Within r2SCAN+rVV10, intermetallic CaYRh (I4mm) is found to have an average partial charge on calcium by Bader partitioning of 1.19 e, an average partial charge on yttrium by Bader partitioning of 0.96 e and an average partial charge on rhodium by Bader partitioning of -2.15 e.

Y7In3C2 (Cmmm) was studied in r²SCAN, where its average partial charge on yttrium by Bader partitioning equals 1.54 e, its average partial charge on indium by Bader partitioning equals -1.99 e and its average partial charge on carbon by Bader partitioning equals -2.40 e.

Within r²SCAN, intermetallic BaCa2Ag (Cmcm) is found to have an average partial charge on barium by Bader partitioning of 0.84 e, an average partial charge on calcium by Bader partitioning of 0.76 e and an average partial charge on silver by Bader partitioning of -2.36 e.

Within r²SCAN, IrCuSiS4 (Imma) is found to have an average partial charge on copper by Bader partitioning of 0.56 e, an average partial charge on iridium by Bader partitioning of 0.62 e, an average partial charge on silicon by Bader partitioning of 2.35 e and an average partial charge on sulfur by Bader partitioning of -0.88 e.

PNH3F5 (P2_1/c) was studied in r2SCAN+rVV10, where its average partial charge on phosphorus by Bader partitioning equals 3.93 e, its average partial charge on nitrogen by Bader partitioning equals -1.32 e, its average partial charge on hydrogen by Bader partitioning equals 0.50 e and its average partial charge on fluorine by Bader partitioning equals -0.82 e.

rubidium zinc oxide (Rb2Zn3O4) (C2/c) was studied in r²SCAN, where its average partial charge on rubidium by Bader partitioning equals 0.82 e, its average partial charge on zinc by Bader partitioning equals 1.22 e and its average partial charge on oxygen by Bader partitioning equals -1.33 e.

Within r2SCAN+rVV10, lanthanum ruthenium chloride (La7RuCl12) (R-3) is found to have an average partial charge on lanthanum by Bader partitioning of 1.65 e, an average partial charge on ruthenium by Bader partitioning of -2.28 e and an average partial charge on chlorine by Bader partitioning of -0.77 e.

copper cobalt fluoride (Cu3CoF8) (P1) was studied in r2SCAN+U, where its average partial charge on copper by Bader partitioning equals 1.46 e, its average partial charge on cobalt by Bader partitioning equals 1.57 e and its average partial charge on fluorine by Bader partitioning equals -0.74 e.

Within r2SCAN+rVV10, francium copper titanium sulfide (Fr2Cu2TiS4) (P4_2/mcm) is found to have an average partial charge on francium by Bader partitioning of 0.81 e, an average partial charge on copper by Bader partitioning of 0.48 e, an average partial charge on titanium by Bader partitioning of 1.71 e and an average partial charge on sulfur by Bader partitioning of -1.07 e.

Within r2SCAN+rVV10, Ba4SiP4 (P4_2/nmc) is found to have an average partial charge on barium by Bader partitioning of 1.34 e, an average partial charge on silicon by Bader partitioning of 1.60 e and an average partial charge on phosphorus by Bader partitioning of -1.73 e.

RhLaAsN (P4/nmm) was studied in r²SCAN, where its average partial charge on lanthanum by Bader partitioning equals 1.76 e, its average partial charge on rhodium by Bader partitioning equals -0.34 e, its average partial charge on arsenic by Bader partitioning equals 0.24 e and its average partial charge on nitrogen by Bader partitioning equals -1.65 e.

bismuth platinum telluride (BiPtTe) (P2_13) was studied in r2SCAN+rVV10, where its average partial charge on bismuth by Bader partitioning equals 0.66 e, its average partial charge on platinum by Bader partitioning equals -0.65 e and its average partial charge on tellurium by Bader partitioning equals -0.01 e.

Within r²SCAN, intermetallic Ba4PdPt3 (Pmm2) is found to have an average partial charge on barium by Bader partitioning of 1.21 e, an average partial charge on palladium by Bader partitioning of -1.00 e and an average partial charge on platinum by Bader partitioning of -1.28 e.

cesium aluminum sulfide (Cs4Al2S5) (P-1) was studied in r2SCAN+rVV10, where its average partial charge on cesium by Bader partitioning equals 0.80 e, its average partial charge on aluminum by Bader partitioning equals 2.34 e and its average partial charge on sulfur by Bader partitioning equals -1.58 e.

ZrSiSb (P4/nmm) was studied in r²SCAN, where its average partial charge on zirconium by Bader partitioning equals 1.45 e, its average partial charge on silicon by Bader partitioning equals -0.67 e and its average partial charge on antimony by Bader partitioning equals -0.78 e.

Within r2SCAN+rVV10, sodium thallium yttrium chloride (Na2TlYCl6) (R-3) is found to have an average partial charge on sodium by Bader partitioning of 0.89 e, an average partial charge on thallium by Bader partitioning of 0.77 e, an average partial charge on yttrium by Bader partitioning of 2.18 e and an average partial charge on chlorine by Bader partitioning of -0.79 e.

intermetallic PtAu2Sn8 (C2/m) was studied in r²SCAN, where its average partial charge on platinum by Bader partitioning equals -1.23 e, its average partial charge on gold by Bader partitioning equals -0.91 e and its average partial charge on tin by Bader partitioning equals 0.38 e.

ScNaGe2O6 pyroxene was studied in r²SCAN, where its average partial charge on sodium by Bader partitioning equals 0.90 e, its average partial charge on scandium by Bader partitioning equals 2.15 e, its average partial charge on germanium by Bader partitioning equals 2.50 e and its average partial charge on oxygen by Bader partitioning equals -1.34 e.

Within r²SCAN, CaIn2O4 (Pnma) is found to have an average partial charge on calcium by Bader partitioning of 1.59 e, an average partial charge on indium by Bader partitioning of 1.91 e and an average partial charge on oxygen by Bader partitioning of -1.36 e.

Within r²SCAN, Nb3Fe (Pm-3n) is found to have an average partial charge on niobium by Bader partitioning of 0.31 e and an average partial charge on iron by Bader partitioning of -0.92 e.

Within r2SCAN+U, cesium lithium neptunium iodide (Cs2LiNpI6) (R-3m) is found to have an average partial charge on cesium by Bader partitioning of 0.87 e, an average partial charge on lithium by Bader partitioning of 0.91 e, an average partial charge on neptunium by Bader partitioning of 1.82 e and an average partial charge on iodine by Bader partitioning of -0.75 e.

yttrium platinum gold selenide (Y4PtAuSe2) (P2/m) was studied in r2SCAN+rVV10, where its average partial charge on yttrium by Bader partitioning equals 1.79 e, its average partial charge on platinum by Bader partitioning equals -2.22 e, its average partial charge on gold by Bader partitioning equals -1.94 e and its average partial charge on selenium by Bader partitioning equals -1.51 e.

intermetallic AgInGa2 (P2_1/m) was studied in r²SCAN, where its average partial charge on silver by Bader partitioning equals -0.47 e, its average partial charge on indium by Bader partitioning equals 0.39 e and its average partial charge on gallium by Bader partitioning equals 0.04 e.

Within r2SCAN+rVV10, CuCs2I2Br4 (I4/mmm) is found to have an average partial charge on cesium by Bader partitioning of 0.85 e, an average partial charge on copper by Bader partitioning of 0.75 e, an average partial charge on iodine by Bader partitioning of -0.05 e and an average partial charge on bromine by Bader partitioning of -0.59 e.